DFT results

rock-salt thorium monocarbide (Fm-3m, cubic), (100) facet | DFT (r2SCAN) (remark: on (100), next to C and Th) | r2SCAN E_act for surface dissociation of N2 (gas-phase initial state): 0.54 eV | N2 dissociated-state energy with the fragments next to each other (r2SCAN meta-GGA): -2.21 eV